Calculated properties

* CsFeO2 in P41212: PBE+U formation enthalpy -1.8 eV per atom